Simulation summary

1. Ca3 N6 W2 [I4/mmm]: r²SCAN with spin–orbit coupling (remark: The undoped crystal's own electrons and holes change the coefficient by 10 μV/K or more up to 10²¹ per cm³ at 300 K, up to 10²¹ at 600 K and up to 10²¹ at 900 K, and the second set's often at heavier doping and lower temperature too. Those values hang on the overlap, and on giving electrons and holes the same relaxation time. r2SCAN can close a real gap. HSE06 gives these bands no gap) intrinsic Saa(300 K) 3 uV/K, intrinsic Saa(600 K) 5 uV/K, intrinsic Saa(900 K) 5 uV/K, intrinsic c-axis thermopower at 900 K -43 uV/K
2. Al2AsP [P-4m2]: HSE06 with spin–orbit coupling Seebeck coefficient S of the undoped material at 900 K -334 uV/K
3. ordered ZnGe0.5Si0.5P2 [I-4]: HSE06 with spin–orbit coupling intrinsic Saa(900 K) 246 uV/K
4. ordered CdTe0.25S0.75 [R3m]: HSE06 with spin–orbit coupling intrinsic Saa(300 K) -74 uV/K, intrinsic Saa(600 K) -46 uV/K, intrinsic Saa(900 K) -43 uV/K, intrinsic c-axis thermopower at 300 K -725 uV/K, intrinsic c-axis thermopower at 600 K -436 uV/K, intrinsic c-axis thermopower at 900 K -344 uV/K
5. Ag1 La1 Sb2 [P4/nmm]: r²SCAN with spin–orbit coupling (remark: The undoped crystal's own electrons and holes change the coefficient by 10 μV/K or more up to 10²¹ per cm³ at 300 K, up to 10²¹ at 600 K and up to 10²¹ at 900 K, and the second set's often at heavier doping and lower temperature too. Those values, of which some even have their sign reversed, hang on the overlap, and on giving electrons and holes the same relaxation time. r2SCAN can close a real gap) intrinsic c-axis thermopower at 300 K 13 uV/K
6. As1 Se2 Te1 [P1]: r²SCAN with spin–orbit coupling (remark: The undoped crystal's own electrons and holes change the coefficient by 10 μV/K or more up to 10¹⁸ per cm³ at 900 K, and the second set's often at heavier doping and lower temperature too. Those values hang on the gap, and on giving electrons and holes the same relaxation time. r2SCAN usually makes a gap too narrow. HSE06 gives these bands a gap of 1.35 eV) Seebeck coefficient S of the undoped material at 600 K -138 uV/K, Seebeck coefficient S of the undoped material at 900 K -137 uV/K
7. famatinite Cu3SbS4: r²SCAN with spin–orbit coupling (remark: The undoped crystal's own electrons and holes change the coefficient by 10 μV/K or more up to 10²¹ per cm³ at 300 K, up to 10²¹ at 600 K and up to 10²¹ at 900 K, and the second set's often at heavier doping and lower temperature too. Those values hang on the overlap, and on giving electrons and holes the same relaxation time. r2SCAN can close a real gap. HSE06 gives these bands a gap of 0.43 eV) intrinsic Saa(300 K) 19 uV/K, intrinsic Saa(600 K) 20 uV/K, intrinsic Saa(900 K) 23 uV/K, intrinsic c-axis thermopower at 300 K 68 uV/K, intrinsic c-axis thermopower at 600 K 107 uV/K, intrinsic c-axis thermopower at 900 K 130 uV/K
8. Cu2CdGeTeS3 [Cm]: r²SCAN with spin–orbit coupling (remark: The undoped crystal's own electrons and holes change the coefficient by 10 μV/K or more up to 10¹⁸ per cm³ at 600 K and up to 10¹⁹ at 900 K, and the second set's often at heavier doping and lower temperature too. Those values, of which some even have their sign reversed, hang on the gap, and on giving electrons and holes the same relaxation time. r2SCAN usually makes a gap too narrow. HSE06 gives these bands a gap of 1.17 eV) Seebeck coefficient along the maximum-conductivity direction at zero doping and T = 300 K -256 uV/K, Seebeck coefficient along the maximum-conductivity direction at zero doping and T = 600 K -125 uV/K, Seebeck coefficient along the maximum-conductivity direction at zero doping and T = 900 K -83 uV/K, undoped Seebeck coefficient along the second-best conducting direction at 300 K -677 uV/K, undoped Seebeck coefficient along the second-best conducting direction at 600 K -342 uV/K, undoped Seebeck coefficient along the second-best conducting direction at 900 K -237 uV/K
9. Ge1 Hg1 Se1 [Pmn2_1]: HSE06 with spin–orbit coupling intrinsic c-axis thermopower at 300 K -61 uV/K, intrinsic c-axis thermopower at 600 K -58 uV/K, intrinsic c-axis thermopower at 900 K -71 uV/K
10. carbon (C) [R-3m]: HSE06 with spin–orbit coupling Seebeck coefficient S of the undoped material at 300 K -5 uV/K, Seebeck coefficient S of the undoped material at 600 K -4 uV/K, Seebeck coefficient S of the undoped material at 900 K -2 uV/K
11. N2 Na1 Nb1 [R-3m]: r²SCAN with spin–orbit coupling intrinsic Saa(600 K) 408 uV/K, intrinsic Saa(900 K) 211 uV/K, intrinsic c-axis thermopower at 900 K -398 uV/K
12. Au1 Co1 S2 [P6_3/mmc]: r²SCAN with spin–orbit coupling (remark: The undoped crystal's own electrons and holes change the coefficient by 10 μV/K or more up to 10¹⁹ per cm³ at 600 K and up to 10²⁰ at 900 K, and the second set's often at heavier doping and lower temperature too. Those values, of which some even have their sign reversed, hang on the gap, and on giving electrons and holes the same relaxation time. r2SCAN usually makes a gap too narrow. HSE06 gives these bands a gap of 1.17 eV) Seebeck coefficient S of the undoped material at 300 K -281 uV/K, Seebeck coefficient S of the undoped material at 600 K -215 uV/K
13. As4 Ge1 Se8 [F-43m]: HSE06 with spin–orbit coupling Seebeck coefficient S of the undoped material at 600 K -356 uV/K, Seebeck coefficient S of the undoped material at 900 K -251 uV/K
14. RhSnTe [P21/c]: HSE06 with spin–orbit coupling Seebeck coefficient S of the undoped material at 300 K 189 uV/K, Seebeck coefficient S of the undoped material at 600 K 71 uV/K, Seebeck coefficient S of the undoped material at 900 K 44 uV/K
15. cesium platinide (Cs2Pt) [P6_3/mmc]: r²SCAN with spin–orbit coupling (remark: The undoped crystal's own electrons and holes change the coefficient by 10 μV/K or more up to 10¹⁸ per cm³ at 900 K, and the second set's often at heavier doping and lower temperature too. Those values hang on the gap, and on giving electrons and holes the same relaxation time. HSE06 gives these bands a gap of 2.17 eV; The holes are so heavy that they may hop rather than move in bands, which the calculation assumes) intrinsic Saa(900 K) -865 uV/K, intrinsic c-axis thermopower at 900 K -918 uV/K
16. monoclinic germanium arsenide: HSE06 with spin–orbit coupling Seebeck coefficient along the maximum-conductivity direction at zero doping and T = 600 K 259 uV/K, Seebeck coefficient along the maximum-conductivity direction at zero doping and T = 900 K 222 uV/K, undoped Seebeck coefficient along the second-best conducting direction at 600 K -335 uV/K, undoped Seebeck coefficient along the second-best conducting direction at 900 K -195 uV/K, zero-doping Seebeck coefficient at 600 K in the third most conductive principal direction -858 uV/K, zero-doping Seebeck coefficient at 900 K in the third most conductive principal direction -675 uV/K
17. MgCd4Se5 [I-4]: r²SCAN with spin–orbit coupling intrinsic Saa(900 K) -574 uV/K, intrinsic c-axis thermopower at 900 K -569 uV/K
18. chalcopyrite CdSiAs2 [I-42d]: r²SCAN with spin–orbit coupling Seebeck coefficient S of the undoped material at 600 K -575 uV/K, Seebeck coefficient S of the undoped material at 900 K -403 uV/K
19. ordered HgSe0.75S0.25 [Pmn2_1]: r²SCAN with spin–orbit coupling (remark: The undoped crystal's own electrons and holes change the coefficient by 10 μV/K or more up to 10¹⁹ per cm³ at 300 K, up to 10²⁰ at 600 K and up to 10²⁰ at 900 K, and the second set's often at heavier doping and lower temperature too. Those values, of which some even have their sign reversed, hang on the gap, and on giving electrons and holes the same relaxation time. r2SCAN usually makes a gap too narrow. HSE06 gives these bands a gap of 0.01 eV) Seebeck coefficient S of the undoped material at 300 K -82 uV/K, Seebeck coefficient S of the undoped material at 600 K -70 uV/K, Seebeck coefficient S of the undoped material at 900 K -63 uV/K
20. Ga2Te2S [Imm2]: r²SCAN with spin–orbit coupling Seebeck coefficient S of the undoped material at 900 K -422 uV/K
21. As1 Cu1 Pt1 S2 [Cmc2_1]: HSE06 with spin–orbit coupling Seebeck coefficient S of the undoped material at 300 K -130 uV/K, Seebeck coefficient S of the undoped material at 600 K -58 uV/K, Seebeck coefficient S of the undoped material at 900 K -34 uV/K
22. Zn4TeSe3 [P-43m]: r²SCAN with spin–orbit coupling Seebeck coefficient S of the undoped material at 900 K -506 uV/K
23. Cu1 La1 Se2 [P2_1/c]: HSE06 with spin–orbit coupling Seebeck coefficient along the maximum-conductivity direction at zero doping and T = 900 K 167 uV/K, undoped Seebeck coefficient along the second-best conducting direction at 900 K -501 uV/K, zero-doping Seebeck coefficient at 900 K in the third most conductive principal direction 274 uV/K
24. Pb2 Te3 [C2/c]: HSE06 with spin–orbit coupling zero-doping Seebeck coefficient at 300 K in the third most conductive principal direction -445 uV/K, zero-doping Seebeck coefficient at 600 K in the third most conductive principal direction -179 uV/K, zero-doping Seebeck coefficient at 900 K in the third most conductive principal direction -92 uV/K